Calculated properties

Y₈As₃PS₄ in R-3m was studied in r²SCAN, where its colour CIELAB (L*) equals 46, its colour CIELAB (a*) equals -8, its colour CIELAB (b*) equals -17 and its colour CIELAB (C*) equals 19.

YAgAuZn in F-43m was studied in r²SCAN, where its colour CIELAB (L*) equals 84, its colour CIELAB (a*) equals -2, its colour CIELAB (b*) equals 28 and its colour CIELAB (C*) equals 28.

ScSe2S in Cmcm was studied in r2SCAN+rVV10, where its colour CIELAB (L*) equals 79, its colour CIELAB (a*) equals 12, its colour CIELAB (b*) equals 9 and its colour CIELAB (C*) equals 15.

Within r²SCAN, CrFeRh in I4mm is found to have a colour CIELAB (L*) of 83, a colour CIELAB (a*) of 3, a colour CIELAB (b*) of 3 and a colour CIELAB (C*) of 4.